{"formula": "sodium nickel oxide Na2NiO2", "sg": "Cmc21, #36", "xc": "r2SCAN+U", "mean on site force constant (Na) [N/m]": 68, "mean on site force constant (Ni) [N/m]": 349, "mean on site force constant (O) [N/m]": 199}
{"formula": "Pm-3m TmIn3(100) on Fm-3m BaS(100)", "xc": "r2SCAN+rVV10 with HSE06 band edges", "remark": "this method failed a lab check: a barrier's change between two metals on one substrate; 4f levels left out", "electron barrier [eV]": 0.208, "hole barrier [eV]": 2.86}